compound	symmetry	system	functional	remark	result
Mn₂(PO₄)(P₂O₇)	P1̄, No. 2	-	r2SCAN+U shifted to the HSE06 gap	-	n_∞ 1.98; high-frequency dielectric constant 3.91; real refractive index (589 nm) 2.24; double refraction at long wavelengths 0.220; birefringence Δn at 589 nm 0.738; direct optical absorption onset E_onset at 1 μm⁻¹ 1.90 eV
Ca2Mg3Ga	R-3m	-	r2SCAN meta-GGA	-	ε_1 at 633 nm -14; imaginary permittivity ε″ at 633 nm 11
Ti₂Rh₃Ga	P3̄m1, No. 164	-	r2SCAN meta-GGA	-	average volume per atom 14.3 Å³/atom
HgMoO4	C2/c	at 600 K	r2SCAN meta-GGA	-	cubic anharmonicity of the forces at classical thermal amplitudes as a percentage of the harmonic term 21; percent 4-phonon contribution to τ⁻¹ of heat-carrying phonons 23; wave-like tunneling share of κ_L in percent 21
SrMg₃Al₈	P3m1, No. 156	-	r2SCAN meta-GGA	-	σ_abs/V for a small spherical nanoparticle in water at λ = 400–700 nm 7.6 μm²/μm³; σ_abs/V for a small spherical nanoparticle in water at λ = 700–1350 nm 2.1 μm²/μm³
rhombohedral ErOF	-	-	r2SCAN meta-GGA	-	wavenumber of the most intense infrared band 222 cm⁻¹; intensity of the strongest IR band 535 km/mol; summed IR intensity ΣI_IR 1478 km/mol; maximum polar-mode LO frequency ω_LO 592 cm⁻¹
Rb₂GeCl₄F₂	C2/m, No. 12	-	r2SCAN+rVV10	-	avg. Bader charge (Rb) 0.88 e; avg. Bader charge (Ge) 2.27 e; avg. Bader charge (Cl) -0.64 e; avg. Bader charge (F) -0.75 e
ZnBeGe₂N₄	I4̄, No. 82	V(Be), atomic chemical potentials pinned by the products of host decomposition	r2SCAN with HSE06 band edges	further charges may be stable	formation energy with the Fermi level at midgap 4.62 eV
K₃In₂Bi₂	Immm, No. 71	-	r2SCAN+rVV10	-	avg. Bader charge (K) 0.75 e; avg. Bader charge (In) -0.13 e; avg. Bader charge (Bi) -1.00 e
WC-type MoC	-	-	r2SCAN meta-GGA	-	bulk modulus B_0 364 GPa
Cr₂(PO₄)₃	R3̄c, No. 167	-	r2SCAN+U	-	Cr local moment 1.72 μ_B
C₉H₆O₇Sr	P1̄, No. 2	-	r2SCAN+rVV10	-	energy above the ground-state hull 132 meV atom⁻¹; cohesive energy (E_coh) 5.50 eV per atom; ρ_calc 2.23 g/cm3